First-principles data

According to PET-OMat-S (machine-learned potential), TiVN2 (P4/mmm) has a cell volume of 36.86 Å³ and a number of formula units Z of 1.
According to PET-OMAD-S (machine-learned potential), AuGa (Pnma) has a cell volume V (8 atoms) of 138.6 Å³.
At the r2SCAN level, Sr2Rh4ZnGa3 (P-4m2) shows a cell volume V of 188.9 Å³ and a number of atoms in the cell of 10.
According to OFR2, Rh2PtNiAl4 (R-3m) has a conventional cell volume (hexagonal axes, Z = 3) of 314.8 Å³.
According to HSE06, In2GaAlSb4 (I-4) has a volume of the conventional unit cell of 510.4 Å³ and a number of atoms in the cell of 16.
At the PBE level, Ta2NbSi6 (C222) shows a unit cell volume of 264.2 Å³ and a number of atoms in the cell of 18.
According to PBE0, double perovskite Sr2MgTeO6 (I4/m) has a unit-cell volume of 248.2 Å³ and a number of atoms in the cell of 20.
At the r2SCAN level, Ti2FeSi2 (C2/m) shows a volume of the conventional unit cell of 279.0 Å³ and a number of atoms in the cell of 20.
According to HSEsol, double perovskite barium zinc tungstate has a unit cell volume (40 atoms) of 520.4 Å³ and a volume per atom of 13.01 Å³.
At the MACE-MPA-0 (machine-learned potential) level, Sr8RuIrO12 (R-3) shows a conventional cell volume (hexagonal axes, Z = 3) of 1008 Å³.
At the PET-MAD-S 1.6 (machine-learned potential) level, ordered Ga0.8Al0.2P (I-4m2) shows a unit cell volume of 405.7 Å³, a number of atoms in the cell of 20 and a volume per atom of 20.29 Å³.
At the r2SCAN level, Y2CuGa (Amm2) shows a unit cell volume of 181.6 Å³ and a number of formula units Z of 2.